Simulation summary

Calculations on Sr2ZnP2 (Cmc21) with r2SCAN+rVV10 and r2SCAN yield a maximum squared thickness-shear coupling factor of 27.1 %, a max. e31,f (clamped film) of 1.79 C m⁻² and a maximum energy harvesting figure of merit of 18.6 GPa.
Calculations on Nb4VO12 (P1) with r2SCAN+U and HSE06 yield a maximum squared thickness-shear coupling factor of 23.5 %, a max. e31,f (clamped film) of 2.13 C m⁻² and a maximum energy harvesting figure of merit of 14.1 GPa.
With DFT-r2SCAN, we obtain for Cu₂Sr₂TeSF₂ (P4mm) a maximum squared thickness-shear coupling factor of 0.1 %, a max. e31,f (clamped film) of 0.02 C m⁻² and a maximum energy harvesting figure of merit of 0 GPa.
Calculations on Ni2VO3(PO4) (Cm) with r2SCAN+U and HSE06 yield a maximum squared thickness-shear coupling factor of 6.5 %, a max. e31,f (clamped film) of 0.91 C m⁻² and a maximum energy harvesting figure of merit of 6.4 GPa.
Calculations on CdMgSe₂ (P4̄m2) with r2SCAN+rVV10 and r2SCAN yield a maximum squared thickness-shear coupling factor of 3.3 %, a max. e31,f (clamped film) of 0.26 C m⁻² and a maximum energy harvesting figure of merit of 1.0 GPa.
With DFT-r2SCAN, we obtain for Ag₂Ba₂TeSF₂ (P4mm) a maximum squared thickness-shear coupling factor of 0.1 %, a max. e31,f (clamped film) of 0.07 C m⁻² and a maximum energy harvesting figure of merit of 0.04 GPa.
Calculations on ErAl₃(BO₃)₄ (erbium aluminium borate) (R32) with DFT-r2SCAN yield a maximum squared thickness-shear coupling factor of 10.1 %, a max. e31,f (clamped film) of 1.49 C m⁻² and a maximum energy harvesting figure of merit of 25.5 GPa.